Computed values

Formula  Symmetry  Method  Absolute energy difference between the majority- and minority-spin VBMs [eV]
CsF6Mo  Immm  r2SCAN+U  2.99
ordered Na0.5Li0.5YbF4  Cmcm  DFT (r2SCAN)  1.00